Computed values

CrCuGa2 (P4/mmm) / r²SCAN / ρλ product along the least favorable axis 17.1 ×10⁻¹⁶ Ω m²
YPtZn11 (C2/m) / r²SCAN / ρλ product along the least favorable axis 15.8 ×10⁻¹⁶ Ω m²